Computed values

ZrTaN3 (R3c), (01-15) surface | r²SCAN | specific surface energy 1.84 J m-2
Pd3Au8(001) surface (C2/m), 9.9 Å film | r²SCAN | specific surface energy 1.47 J m-2
YCo3B2(30-31) surface (P6/mmm), no spin | RPBE | specific surface energy 2.13 J m-2
Na4BiNb3O12(0001) surface (R-3) | r²SCAN | specific surface energy 0.42 J m-2
SrYAgTe3(010) surface (Cmcm), Sr-terminated, with 2 Te beneath | r²SCAN+rVV10 | specific surface energy 0.55 J m-2
BaSrMnSe3(100) surface (Pnma), Ba-terminated, with Se beneath | r²SCAN+rVV10 | specific surface energy 0.80 J m-2
MgCuGa2 (Cmcm), (010) surface | r²SCAN | specific surface energy 0.99 J m-2
Nb19Ge5(102) surface (P2/m) | r²SCAN | specific surface energy 2.27 J m-2
TiReSi4(110) surface (P4/mmm) | r²SCAN | specific surface energy 1.82 J m-2
Zr8C4O(201) surface (P-4m2) | r²SCAN | specific surface energy 1.87 J m-2
Ca4PtAu (P4/mmm), (101) surface, 4.0 Å film | PBEsol | specific surface energy 0.56 J m-2
(NO)(B2F7) (P1), (100) facet | r²SCAN+rVV10 (remark: perhaps lowered by a distortion) | specific surface energy 0.52 J m-2
dirubidium trisulfide (Rb2S3) (Cmc21), (112) facet | r²SCAN+rVV10 | specific surface energy 0.32 J m-2
iron monoboride (FeB) (Cmcm), (100) facet, 8.5 Å film | PBEsol | specific surface energy 3.65 J m-2
CoPdAu2Sn4(010) surface (C2/m), 6.2 Å film | r²SCAN | specific surface energy 0.96 J m-2
magnesium carbodiimide (MgCN2) (R-3m), (10-14) facet, N-terminated, with MgC beneath | r²SCAN | specific surface energy 1.24 J m-2
Mn2Co3NiSi3(0001) surface (P63/mcm) | r²SCAN | specific surface energy 1.49 J m-2
Fe4CoAl5 (P4/m), (100) surface | r²SCAN | specific surface energy 2.39 J m-2
CaAsO3(001) surface (P-1), terminated by O (out of AsO2), with AsO (out of AsO2) and As beneath | r²SCAN | specific surface energy 0.67 J m-2
Hg2Cd(111) surface (Pnnm) | r²SCAN | specific surface energy 0.36 J m-2
NbVInC(0001) surface (P-3m1) | PBEsol | specific surface energy 1.88 J m-2
CaNi4Ga2(211) surface (P42/mnm), no spin | r²SCAN | specific surface energy 1.43 J m-2
Cs4RbCuSb2(10-10) surface (R-3m), 9.1 Å film | PET-OMAD-S (machine-learned potential) | specific surface energy 0.21 J m-2
Chevrel phase CaMo6S8(11-20) surface, S-terminated, with S beneath | r²SCAN | specific surface energy 0.52 J m-2
Ni4GeB (P21/m), (110) surface, no spin | r²SCAN | specific surface energy 1.82 J m-2
Sc4RhIn(111) surface (F-43m) | r²SCAN | specific surface energy 1.24 J m-2
Ti3MoN4(110) surface (Pm-3m), terminated by a half-occupied layer of Ti2N2, with TiMoN2 beneath | r²SCAN | specific surface energy 2.06 J m-2
TiRh3Zn2 (Cmmm), (010) surface | r²SCAN+rVV10 | specific surface energy 2.35 J m-2
AlVMoO7(100) surface (Pnma), O-terminated, with MoO2 beneath | r²SCAN | specific surface energy 0.39 J m-2
TiO2-II (Pbcn), (010) surface | r²SCAN | specific surface energy 1.11 J m-2; vs experiment: TiO2 (rutile, P42/mnm): mean surface energy 2.2 J/m² (calorimetry)
ordered Mg0.25Cd0.5Zn0.25S(001) surface (I-42m) | r²SCAN+rVV10 | specific surface energy 0.83 J m-2
Nb5WOs2(211) surface (P-4m2) | r²SCAN | specific surface energy 3.04 J m-2